compound  symmetry  case  method  static permittivity  measured
zircon ThGeO4  -  -  r²SCAN  14  -
Ba2Si5N8  Pmn21  -  r²SCAN  12  -
Ba5Si2N6  P212121  -  r²SCAN  20  -
K2MgSnS4  I-42m  -  r2SCAN+D3(BJ)-ATM  7  -
defect chalcopyrite CdAl2Te4  -  -  r2SCAN and r2SCAN+rVV10  10  -
K3TeF  Pm-3m  -  r²SCAN  8  -
Ba2GaNbO6  Fm-3m  under biaxial strain of +1.5% in the (111) plane  r²SCAN  42  -
sodalite-type Sr4Al6O12Te  -  -  r²SCAN  9  -
CuC2O2N2H10Cl2  P-1  -  r2SCAN+rVV10 and HSE06  5  -
scheelite-type BaMoO4  -  -  PBE+D3  10  static permittivity = 9.3 (ceramic, microwave frequency)
Ba2Al6O11  Pnnm  -  r²SCAN  10  -
Ag5(PO4)Se  P4/nmm  -  r²SCAN  14  -
RbBaTiTaO6  R3m  -  r²SCAN  44  -
ZnSeO4  Cmcm  -  r²SCAN  10  -
K2SbO2(PO4)  Pnma  -  r²SCAN  8  -